Calculations on CdFRbS in P63mc, no. 186 with r2SCAN+rVV10 yield a net moment of 0.00 μB/formula unit. With rev-vdW-DF2, we obtain for Bi8Te3 in R-3m, no. 166 a net moment of 0.00 μB/formula unit. With DFT (PBE), we obtain for NiPt in P2 a net moment of 1.01 μB/formula unit. Calculations on BaI4Li2 in P4/nbm, no. 125 with r2SCAN+rVV10 yield a net moment of 0.00 μB/formula unit. With LAK, we obtain for Pd3V in I4/mmm, no. 139 (remark: other calculations of this phase find no net moment) a net moment of 1.56 μB/formula unit. With MGGAC, we obtain for Ga2MnSe4 in I-42m, no. 121 a net moment of 0.00 μB/formula unit. With r2SCAN+rVV10, we obtain for Sb4Se3Te3 in Cm, no. 8 a net moment of 0.00 μB/formula unit. Calculations on CsRaBiTeO6 in P4/nmm with r2SCAN meta-GGA yield a net moment of 0.00 μB/formula unit. Calculations on Co2FePt2 in I4/mmm, no. 139 with RPBE (remark: another spin order may be lower) yield a net moment of 7.12 μB/formula unit. Calculations on Ba2F6Mg in I4/mmm, no. 139 with DFT (PBEsol) yield a net moment of 0.00 μB/formula unit. With r2SCAN meta-GGA, we obtain for Cu2HgSSe3Sn in Cm, no. 8 a net moment of 0.00 μB/formula unit. Calculations on MnCr6Ga6 in Immm with DFT (PBEsol) (remark: another spin order may be lower) yield a net moment of 4.10 μB/formula unit. With r2SCAN meta-GGA, we obtain for Be2Li in Fd-3m, no. 227 a net moment of 0.00 μB/formula unit. Calculations on AsBaMnP in I4/mmm, no. 139 with DFT (PBEsol) yield a net moment of 0.00 μB/formula unit. With DFT (PBEsol), we obtain for CrGeTe2 in Pnnm, no. 58 (remark: another spin order may be lower) a net moment of 4.00 μB/formula unit. Calculations on CdGeNa2O4 in I-42m, no. 121 with r2SCANh yield a net moment of 0.00 μB/formula unit.